Calculated properties

Crystal & Space group & Method & Mean free path above which phonons carry half of the heat at 300 K (Boltzmann transport, HSE06) [nm] & Fraction of the scattering of heat-carrying phonons arising from four-phonon (4ph) processes in an HSE06 Boltzmann transport calculation at 300 K [%] & Fraction of bulk lattice thermal conductivity retained at a grain size of 50 nm at 300 K (HSE06) [%] \\
\hline
CuBa2O3 & Immm & hybrid DFT (HSE06) & 22.6 & 5.9 & 62 \\